First-principles data

r2SCAN with HSE06 band edges run on AgNb(PO4)2 (space group C2/m), fluorine dopant on an oxygen site, Wyck. 4i, x/a = 0.24, y/b = 0, z/c = 0.11 (remark: further charges may be stable) finished: emission maximum assuming radiative hole capture by a center of charge 0 = 1.35 eV